We ran r2SCAN meta-GGA on Ca4Zn3 in R-3m and found that its modulus of rigidity is 17.8 GPa, its elastic modulus is 44.1 GPa, its Poisson's ratio (μ) is 0.24, its volumetric mass density is 3.05 g/cm^3, its bulk modulus −V(∂P/∂V) is 28.6 GPa and its elastic anisotropy (universal index) is 0.06.
When La2O2Te in I4/mmm is calculated with vdW-DF-cx, the computed minimum vertical gap between the valence and conduction bands is 2.16 eV.
We ran r2SCAN+U+rVV10 on F5H8N2Ti in Pnma and found that its opposite-spin valence band edge below the VBM is 4.52 eV and its width of the fully spin-polarized energy window above the CBM is 0.65 eV.
When Ca3Ge3Ni2O12 in C2/c is calculated with r2SCAN+U, the volumetric mass density is 4.72 g/cm^3 and the energy above the convex hull of competing phases is 24 meV atom⁻¹.
We ran PET-OMAD-S (machine-learned potential) on C2Nb5 in C2/c and found that its cell volume per atom is 14.5 Å³/atom.
We ran r2SCAN meta-GGA on Li2CeSmSe4 in P2/m (remark: 4f levels left out) and found that its volumetric mass density is 5.18 g/cm^3 and its net magnetic moment excluding Sm 4f moments is 0.00 μB per formula unit.
When Fm-3m ThSe(100) on P21/c Pb2O3(10-1) is calculated with r2SCAN+rVV10 with HSE06 band edges (remark: this method failed a lab check: a barrier's change between two metals on one substrate), the Schottky barrier to the conduction band is 0.103 eV and the Schottky barrier to the valence band is 1.88 eV.
When BCrMo in P4/nbm (2 + 2 superlattice) is calculated with r2SCAN meta-GGA, the formation energy per atom is -0.23 eV atom⁻¹.
We ran MS1 on Au2Pt in Immm and found that its mean density of states in a window of roughly ±0.2 eV centred on EF is 0.415 states/eV per atom, its Fermi velocity averaged over the Fermi surface is 7.786 10⁵ m/s, its unscreened plasma energy averaged over polarisation directions is 6.862 eV and its product of resistivity and electron mean free path, averaged over directions is 9.340 10⁻¹⁶ Ω m².
When a (001)-oriented GeO5V2 surface in Cmcm is calculated with r2SCAN meta-GGA, the work function is 4.71 eV.
We ran r2SCAN meta-GGA on AuCu3Zn6 in P2_1/m and found that its cell volume per atom is 13.4 Å³/atom.
When B4Nd in P4/mbm is calculated with r2SCAN meta-GGA, the rms atomic displacement of neodymium per Cartesian direction at 0 K is 0.030 Å and the rms atomic displacement of boron per Cartesian direction at 0 K is 0.053 Å.
We ran r2SCAN meta-GGA on ClGa3Na4O12Si3 in P-43n and found that its largest longitudinal piezoelectric stress constant is 0.23 C/m², its maximum longitudinal piezoelectric strain coefficient is 3.8 pC/N, its largest shear component of the piezoelectric strain tensor is 6.6 pC/N, its magnitude of the hydrostatic piezoelectric coefficient dh is 0.0 pC/N, its largest longitudinal open-circuit electric field per unit uniaxial stress is 80.7 mV m/N and its maximum piezoelectric coupling k² for the thickness mode is 1.1 %.
When AsS6Sb3 in Pmc2_1 is calculated with r2SCAN+rVV10, the valence-band separation Ev1 − Ev2 is 0.00 eV.
We ran r2SCAN meta-GGA on the (010) surface of Ca6SeTe5 in C2/m (6.6 Å film) and found that its computed bandgap energy is 1.40 eV.
We ran r2SCAN with spin–orbit coupling on free carriers (electrons) in AlInO3 in P6_3/mmc and found that its maximum PF/τ at 300 K is 2.2 ×10¹⁰ W/(m K² s), its maximum PF/τ at 600 K is 6.1 ×10¹⁰ W/(m K² s) and its maximum PF/τ at 900 K is 12 ×10¹⁰ W/(m K² s).